Calculated properties

W2RuAl5 (space group P4/mmm) / MACE-MPA-0 (machine-learned potential) / elastic constant C11 206.4 GPa / elastic constant C12 209.8 GPa / elastic constant C13 122.3 GPa / elastic constant C33 273.6 GPa / elastic constant C44 79.18 GPa
TiAgIn2 (space group P3m1) / MACE-MPA-0 (machine-learned potential) (remark: doubtful: the cell is unstable against strain in DFT) / elastic constant C11 72.23 GPa / elastic constant C12 57.84 GPa / elastic constant C13 39.76 GPa / elastic constant C33 88.49 GPa / elastic constant C44 -11.52 GPa
rhombohedral CoFeNiPd (space group R3m, no. 160) / PET-OMat-S (machine-learned potential) / elastic constant C11 260.7 GPa / elastic constant C12 114.6 GPa / elastic constant C13 91.56 GPa / elastic constant C33 297.0 GPa / elastic constant C44 -8.05 GPa / highest zone-centre vibration of the computed cell 258.7 cm⁻¹
trigonal AgSn3 (space group P-3m1, no. 164) / DFT (PBEsol) (remark: doubtful: the cell is unstable against strain in DFT) / elastic constant C11 68.55 GPa / elastic constant C12 61.23 GPa / elastic constant C13 47.32 GPa / elastic constant C33 99.34 GPa / elastic constant C44 -12.01 GPa
tetragonal calcium digermanide (space group I4/mmm, no. 139) / DFT (PBE) (remark: doubtful: the cell is unstable against strain in DFT) / elastic constant C11 44.73 GPa / elastic constant C12 23.80 GPa / elastic constant C13 9.48 GPa / elastic constant C33 137.8 GPa / elastic constant C44 -14.11 GPa
rhombohedral C2FeLiO6 (space group R32, no. 155) / PET-OMat-S (machine-learned potential) / elastic constant C11 129.5 GPa / elastic constant C12 47.13 GPa / elastic constant C13 17.91 GPa / elastic constant C33 121.4 GPa / elastic constant C44 -3.97 GPa
cubic Al6Ca (space group Pm-3m, no. 221) / MACE-MPA-0 (machine-learned potential) / elastic constant C11 58.41 GPa / elastic constant C12 19.19 GPa / elastic constant C44 -14.31 GPa